DFT results

Ag5Ca12Mg in No. 71 was studied in r²SCAN, where its states at the Fermi level per eV per atom of its element (Ca 3d) equals 0.71 and its states at the Fermi level per eV per atom of its element (Ag 4d) equals 0.025.
Within MACE-MPA-0 (machine-learned potential), Zr substituting for Sc (site 3 of 3) in Sc3In2GaN6 in Pm (1 in 12) is found to have a substitution energy of 0.41 eV.